Simulation summary

| Crystal | Space group | Method | Result |
|---|---|---|---|
| LiPO2F2 | Cc | PBE0 | unit cell volume 322.6 Å³; number of atoms in the cell 24; volume per atom 13.44 Å³ |
| half-Heusler NiErSb | F-43m | PET-OMat-S (machine-learned potential) | unit cell volume 251.1 Å³; number of formula units Z 4; volume per atom 20.92 Å³ |
| CuPt-ordered GaSb0.5As0.5 | R3m | SCAN | unit cell volume (hexagonal axes, 12 atoms) 308.7 Å³; volume per atom 25.73 Å³ |
| Ga2Zn2Au7 | Imm2 | r²SCAN | unit cell volume 370.5 Å³; number of atoms in the cell 22; volume per atom 16.84 Å³ |
| Cu11Rh | C2/m | BLYP | unit cell volume (Z = 2) 303.6 Å³ |
| GaIn2N3 | I4/mmm | PBEsol | unit cell volume 139.0 Å³; number of formula units Z 2 |
| MnSr3O | Pm-3m | vdW-DF2 | unit cell volume 146.9 Å³; number of formula units Z 1 |
| TeO3 | R-3c | PBEsol | unit cell volume (hexagonal axes) 282.6 Å³; number of formula units Z 6; volume per atom 11.78 Å³ |